compound  space group  functional  αV/3 (300 K) [×10⁻⁶ K⁻¹]  mode-averaged Grüneisen parameter at T = 300 K  lab value
Pt  Fm-3m  DFT-PBEsol  8.260  2.572  linear thermal expansion coefficient 9 10⁻⁶/K (at STP), Grüneisen parameter 2.54 (fcc, 298 K, from expansion, compressibility and heat capacity)